First-principles data

trigonal Mo₃NbCN₃ (P3m1, #156) was studied in AM05, where its density of states within about 0.2 eV of the Fermi level equals 0.326 states/eV per atom.
Within mBEEF, ScGe2 (Cmcm) (-1% biaxial strain in the (001) plane) is found to have a density of states within about 0.2 eV of the Fermi level of 0.364 states/eV per atom, an energy relative to the unstrained cell of 7.634 meV/atom and a mean in-plane stress, positive in tension of -1.716 GPa.
trigonal Ni₂TaLaGe₂ (P3̄m1, #164) was studied in HSEsol+SOC, where its density of states within about 0.2 eV of the Fermi level equals 0.490 states/eV per atom.
YZn2Al (Cmcm) was studied in GGA-PBEsol, where its density of states within about 0.2 eV of the Fermi level equals 0.317 states/eV per atom.
ZrZn2Ga (P4/mmm) was studied in BEEF-vdW, where its density of states within about 0.2 eV of the Fermi level equals 0.320 states/eV per atom and its mean Fermi velocity equals 6.234 10⁵ m/s.
TaVIr2 (I-4m2) was studied in r²SCAN, where its density of states within about 0.2 eV of the Fermi level equals 0.746 states/eV per atom and its mean Fermi velocity equals 3.594 10⁵ m/s.
Within GGA-PBEsol, the (112̄0) surface of rhombohedral NiPtO₂ (R3̄m, #166) (7.1 Å thick layer) (remark: not the ground state) is found to have a density of states within about 0.2 eV of the Fermi level of 0.555 states/eV per atom and a largest spin moment on one atom of 0.964 μB.
Within GGA-PBEsol, the (100) surface of orthorhombic AlCo₂ (Cmmm, #65) (4.0 Å thick layer) is found to have a density of states within about 0.2 eV of the Fermi level of 1.413 states/eV per atom, a spin polarisation near the Fermi level of -60.72 % and a largest spin moment on one atom of 1.801 μB.
Within r2SCAN+SOC, rhombohedral Cu₃PtSr₂ (R3̄m, #166) (lattice fixed to that of Sr₂PtPd₃) is found to have a density of states within about 0.2 eV of the Fermi level of 0.473 states/eV per atom.
Within GGA-PBEsol, hexagonal CuAuBa₂P₂ (P6̄m2, #187) is found to have a density of states within about 0.2 eV of the Fermi level of 0.182 states/eV per atom, a shear modulus (Hill average) of 36.06 GPa, a Young's modulus (Hill average) of 91.91 GPa, an elastic constant C11 of 126.3 GPa, an elastic constant C12 of 47.51 GPa and an elastic constant C13 of 44.13 GPa.
monoclinic Al₂W₃Mo₂Ta (C2, #5) (-1% (001) biaxial strain) was studied in rev-vdW-DF2, where its density of states within about 0.2 eV of the Fermi level equals 0.303 states/eV per atom.
Within DFT-LDA, MgScTi (P3m1) is found to have a density of states within about 0.2 eV of the Fermi level of 1.123 states/eV per atom and a mean Fermi velocity of 1.581 10⁵ m/s.
SnGe6C (P3m1) (+2.25% uniaxial strain along [0001]) was studied in HSE, where its density of states within about 0.2 eV of the Fermi level equals 0.138 states/eV per atom.
Within mBEEF, orthorhombic Zr₂NbC (Cmcm, #63) is found to have a density of states within about 0.2 eV of the Fermi level of 0.787 states/eV per atom.
Within SCAN, tetragonal Nb₂ZrYGe₂ (P4mm, #99) is found to have a density of states within about 0.2 eV of the Fermi level of 0.695 states/eV per atom.
Within HSE, tetragonal TiHf₂Mg (P4/mmm, #123) is found to have a density of states within about 0.2 eV of the Fermi level of 0.577 states/eV per atom, a mean Fermi velocity of 2.974 10⁵ m/s, a shear modulus (Hill average) of 52.62 GPa, a Young's modulus (Hill average) of 129.6 GPa, an elastic constant C11 of 170.9 GPa and an elastic constant C12 of 39.90 GPa.
tetragonal Mo₄W₂Ta (I4mm, #107) was studied in r2SCAN+D3(BJ), where its density of states within about 0.2 eV of the Fermi level equals 0.357 states/eV per atom.
tetragonal Nb₂ScKO₆ (I4̄2m, #121) was studied in DFT-LDA, where its density of states within about 0.2 eV of the Fermi level equals 0.583 states/eV per atom.
cubic CoFe₄Nb (F4̄3m, #216) was studied in GGA-PBEsol, where its density of states within about 0.2 eV of the Fermi level equals 1.181 states/eV per atom, its spin polarisation near the Fermi level equals -38.66 %, its shear modulus (Hill average) equals 111.0 GPa, its Young's modulus (Hill average) equals 285.4 GPa, its elastic constant C11 equals 335.1 GPa and its elastic constant C12 equals 164.9 GPa.
cubic VPbO₃ (Pm3̄m, #221) was studied in GGA-PBEsol, where its density of states within about 0.2 eV of the Fermi level equals 0.358 states/eV per atom, its spin polarisation near the Fermi level equals 16.48 % and its largest spin moment on one atom equals 0.349 μB.
Within r²SCAN, cubic RhRuHf₂ (Fm3̄m, #225) is found to have a density of states within about 0.2 eV of the Fermi level of 0.747 states/eV per atom, a mean Fermi velocity of 4.274 10⁵ m/s, a Drude plasma energy (mean over directions) of 5.507 eV and a resistivity times mean free path, ρλ (mean over directions) of 8.787 10⁻¹⁶ Ω m².
Within r2SCAN+rVV10, rhombohedral Zn₄Ni₂Mn (R3̄m, #166) is found to have a density of states within about 0.2 eV of the Fermi level of 0.444 states/eV per atom, a spin polarisation near the Fermi level of -24.86 % and a largest spin moment on one atom of 3.843 μB.
Within HSE, Cd4SnTe5 (Immm) (on the lattice of Pb4SnTe5) is found to have a density of states within about 0.2 eV of the Fermi level of 0.156 states/eV per atom.
B19 MoIr (Pmma) (-2% uniaxial strain along [001]) was studied in r2SCAN+SOC, where its density of states within about 0.2 eV of the Fermi level equals 0.645 states/eV per atom, its mean Fermi velocity equals 5.674 10⁵ m/s and its uniaxial stress, positive in tension equals -10.32 GPa.